bismuth indium sulfide (Bi4In2S9) (space group P-3c1, no. 165) by derived from AMSET without the carriers' screening of phonons (r2SCAN's bands fitted to HSE06's, with spin-orbit coupling), and from the phonons' Boltzmann equation (r2SCAN+rVV10) -> figure of merit zT at 900 K and optimal electron doping, with κ_l scaled from its 300 K value 0.346